Simulation summary

Task: estimate the PBE+D3(BJ) result for a two-dimensional (2D) nanosheet of ordered SnSe₁.₂₅S₀.₇₅ [Cm] (1 monolayer).
Answer: cleavage energy E_cl 0.35 J/m^2